{"formula": "Ba3Pt2In", "sg": "P21/c, monoclinic", "xc": "r²SCAN", "E_above_hull [meV atom⁻¹]": 38, "E_coh [eV per atom]": 4.06, "DOS at the Fermi level [per eV per atom]": 0.57, "unrenormalized Sommerfeld coefficient γ0 [mJ/(mol K²)]": 7.98, "calculated density [g/cm^3]": 7.32, "formation energy with SOC [eV per atom]": -0.716}
{"formula": "V14MoIr", "sg": "P4/mmm, tetragonal", "xc": "r²SCAN", "E_above_hull [meV atom⁻¹]": 11, "E_coh [eV per atom]": 5.06, "DOS at the Fermi level [per eV per atom]": 1.26, "unrenormalized Sommerfeld coefficient γ0 [mJ/(mol K²)]": 47.5, "calculated density [g/cm^3]": 7.77, "formation energy with SOC [eV per atom]": -0.173}
{"formula": "Ni2GaGe", "sg": "P21, monoclinic", "xc": "r²SCAN", "E_above_hull [meV atom⁻¹]": 61, "E_coh [eV per atom]": 4.28, "DOS at the Fermi level [per eV per atom]": 0.42, "unrenormalized Sommerfeld coefficient γ0 [mJ/(mol K²)]": 3.96, "calculated density [g/cm^3]": 8.71}
{"formula": "CuInZrTeSe2", "sg": "Cmcm", "xc": "r²SCAN+rVV10", "E_above_hull [meV atom⁻¹]": 109, "E_coh [eV per atom]": 4.27, "DOS at the Fermi level [per eV per atom]": 0.03, "unrenormalized Sommerfeld coefficient γ0 [mJ/(mol K²)]": 0.36, "calculated density [g/cm^3]": 6.17, "formation energy with SOC [eV per atom]": -0.816}